| Compound | Space group | Theory | Result |
|---|---|---|---|
| scandium nitride (ScN) | P-6m2, hexagonal | r2SCAN | cell volume V (2 atoms) 23.50 Å³; volume per atom 11.75 Å³ |
| strontium iron oxide (Sr7Fe2O10) | R-3m, rhombohedral | r2SCAN | unit cell volume (hexagonal axes, 57 atoms) 900.0 Å³ |
| SbScAl2O6 | R3, rhombohedral | PBEsol | unit cell volume (hexagonal axes, Z = 3) 308.6 Å³ |
| SnPbF2I2 | P4mm, tetragonal | LDA | cell volume (Z = 1) 145.8 Å³ |
| tungsten molybdenum selenide (W2MoSe9) | P-3m1, trigonal | PET-MAD-S 1.6 (machine-learned potential) | volume of the unit cell (Z = 1) 351.1 Å³ |
| potassium gold germanide (KAuGe2) | P4/mmm, tetragonal | r2SCAN | conventional cell volume (4 atoms) 175.0 Å³ |
| NaGeAs | P3m1, trigonal | r2SCAN | unit-cell volume (Z = 1) 70.39 Å³; volume per atom 23.46 Å³ |
| rutile-type WO2 | - | PBE | volume of the conventional unit cell 67.84 Å³; number of formula units Z 2 |
| ZrCoP | F-43m | PET-OMat-S (machine-learned potential) | cell volume V (Z = 4) 184.3 Å³ |
| Sn2OF5 | C2 | r2SCAN | cell volume V 256.3 Å³; number of formula units Z 2; volume per atom 16.02 Å³ |
| silver niobium chloride (AgNbCl6) | R3, rhombohedral | r²SCAN+rVV10 | cell volume V (hexagonal axes) 601.2 Å³; number of atoms in the cell 24 |
| calcium zinc oxide (CaZnO2) | R3m, rhombohedral | SevenNet-l3i5 (machine-learned potential) | volume of the conventional unit cell (hexagonal axes) 181.6 Å³; number of formula units Z 3 |
| In4Al2NAs5 | Pm | PBEsol | volume of the unit cell (Z = 1) 286.4 Å³ |
| Sn2AuSiAs3 | Pc, monoclinic | r²SCAN+rVV10 | unit cell volume (14 atoms) 334.6 Å³ |
| HfPtCuIn intermetallic | P4_222, tetragonal | PBEsol | cell volume 275.6 Å³; number of formula units Z 4 |
| MgCaSrPAs | Cmc2_1, orthorhombic | MACE-MPA-0 (machine-learned potential) | unit cell volume 516.5 Å³; number of atoms in the cell 20; volume per atom 25.83 Å³ |
| MnFePtNi5 intermetallic | P4/mmm, tetragonal | PBEsol | conventional cell volume 91.15 Å³; number of formula units Z 1 |
| Ba4Pt2AuZn intermetallic | P-6m2, hexagonal | PET-OMat-S (machine-learned potential) | unit-cell volume (Z = 1) 322.4 Å³; volume per atom 40.30 Å³ |
| thallium tin oxide (Tl8SnO6) | R-3, rhombohedral | r²SCAN+rVV10 | volume of the unit cell (hexagonal axes, Z = 3) 921.1 Å³ |
| zirconium vanadium boride (Zr2V2B3) | C2/m, monoclinic | PBEsol | cell volume 186.7 Å³; number of atoms in the cell 14; volume per atom 13.33 Å³ |
| lanthanum scandium oxide (La3ScO6) | R-3, rhombohedral | PBE | conventional cell volume (hexagonal axes) 1004 Å³; number of formula units Z 6 |
| Fe3InGe2 | P6/mmm | r2SCAN | volume of the unit cell (Z = 1) 93.30 Å³ |
| Zn2HgPbTe2Se2 | P1, triclinic | MACE-MPA-0 (machine-learned potential) | unit cell volume 252.3 Å³; number of formula units Z 1 |
| PbSnPd4YMg | C2/m, monoclinic | r2SCAN | unit cell volume (Z = 4) 594.4 Å³ |